First-principles data

r²SCAN+U gives VCuAgO<sub>4</sub> [Pnma, no. 62] a volume of the unit cell of 334.9 Å³, a number of formula units Z of 4 and a volume per atom of 11.96 Å³.
r²SCAN+rVV10 gives Ti2CBr2 [P-3m1] a volume of the unit cell (5 atoms) of 85.65 Å³.
r2SCAN gives TaTi<sub>2</sub>B<sub>6</sub> [P6/mmm, no. 191] a cell volume V (9 atoms) of 78.41 Å³.
r2SCAN gives La4YS4Cl [C2/m] a unit cell volume (20 atoms) of 490.2 Å³.
PBE gives AsTaO<sub>4</sub> [Cmmm, no. 65] a volume of the unit cell (12 atoms) of 149.6 Å³.
r²SCAN+rVV10 predicts that Mg<sub>5</sub>Se<sub>3</sub> [I4/mmm, no. 139] has a unit cell volume (16 atoms) of 349.6 Å³ and a volume per atom of 21.85 Å³.
PBEsol predicts that Nb<sub>2</sub>Mg<sub>3</sub>O<sub>8</sub> [C2/m, no. 12] has a volume of the unit cell of 306.7 Å³ and a number of atoms in the cell of 26.
r²SCAN+D4 gives PtTe5 [C2/m] a conventional cell volume of 347.3 Å³, a number of formula units Z of 2 and a volume per atom of 28.94 Å³.
PBEsol gives ZnCuLi<sub>3</sub>Hf [R3m, no. 160] a unit cell volume (hexagonal axes, 18 atoms) of 255.2 Å³ and a volume per atom of 14.18 Å³.
HSE06 gives Al<sub>2</sub>GaB<sub>2</sub>P<sub>5</sub> [R3m, no. 160] a conventional cell volume (hexagonal axes, Z = 3) of 502.2 Å³ and a volume per atom of 16.74 Å³.
PBE gives zinc-blende NbN [F-43m, no. 216] a unit cell volume of 108.3 Å³ and a number of atoms in the cell of 8.
PET-OMat-S+D3(BJ) (machine-learned potential) gives ZrHfSe<sub>10</sub> [Amm2, no. 38] a unit-cell volume of 603.8 Å³ and a number of formula units Z of 2.